DFT results

When Sc2PdCuAl4 (Amm2) is calculated with DFT (r2SCAN), the interband ε2 (3 eV) is 13 and the interband ε2 (5 eV) is 13.

When Mo$_2$CrB$_2$ (Immm, no. 71) is calculated with DFT (r2SCAN), the interband ε2 (3 eV) is 17 and the interband ε2 (5 eV) is 13.

We ran DFT (r2SCAN) on La$_2$ZnSn (P4/mmm, no. 123) and found that its interband ε2 (3 eV) is 11 and its interband ε2 (5 eV) is 8.0.

We ran DFT (r2SCAN) on LiTa$_2$Ru$_3$ (P4/mmm, no. 123) and found that its interband ε2 (3 eV) is 24 and its interband ε2 (5 eV) is 14.